Calculated properties

[rMS-RPBEl] MoRu2Zr3 (No. 123): volume = 17.7 Å³/atom
[r2SCAN+U, with Tb³⁺ and U = 5 eV] h-terbium indate, on the r2SCAN structure: calculated band gap = 2.45 eV
[DFT (r2SCAN)] LaPdRhSn (No. 187): width of hyperbolic range = 0.00 eV, mean interband ε2 from 800 to 2500 nm = 22
[DFT (r2SCAN)] Al3La2Zn (No. 166), on the lattice of Sc2ZnAl3: mean distance to the nearest neighbour = 2.787 Å, mean distance from the La site to its 16 nearest neighbours = 3.143 Å
[DFT (r2SCAN)] Ca2Mg3Rh (No. 166): colour CIELAB (L*) = 82, colour CIELAB (a*) = -2, colour CIELAB (b*) = -3, colour CIELAB (C*) = 3
[DFT (r2SCAN)] cadmium sulphide (No. 160): lowest optical phonon at the zone centre (negative if imaginary) = 38.56 cm⁻¹, mean electronic relative permittivity = 5.433, long-wavelength refractive index (mean over directions) = 2.331 [measured: CdS (P63mc): electronic permittivity = 5.2; CdS (wurtzite, P63mc): refractive index = 2.529]
[DFT (r2SCAN)] Fe6InSb (No. 123), +3.6% biaxial strain in the (001) plane: density of states within about 0.2 eV of the Fermi level = 0.444 states/eV per atom, spin polarisation near the Fermi level = -31.50 %, largest spin moment on one atom = 2.901 μB, orbital moment of the most magnetic element = 0.063 μB, energy relative to the unstrained cell = 13.21 meV/atom, mean in-plane stress, positive in tension = 3.773 GPa
[DFT (r2SCAN)] Cu3Li3MnO8 (No. 166): magnetic moment = 0.00 μB/atom
[DFT (r2SCAN)] Al2BLaRu2 (No. 123): plasma energy = 3.1 eV, root mean square Fermi speed = 0.43 ×10⁶ m/s, coupling weighted logarithmic mean phonon energy = 21 meV, coupling weighted root mean square phonon energy = 28 meV, lambda times mean square phonon energy = 180 meV², phonon energy below which half of lambda lies = 20 meV
[r2SCAN+rVV10] As2GeTe4 (No. 8), (010) surface plane: surface energy = 0.46 J/m2
[HSEsol] Ag8Mg3Ga4IrF28 (Pm): volume = 13.0 Å³/atom
[r2SCAN+rVV10] RbNaLiSb (R3m): electron mass (in the ab plane) = 0.20 m_e, electron mass (along c) = 0.17 m_e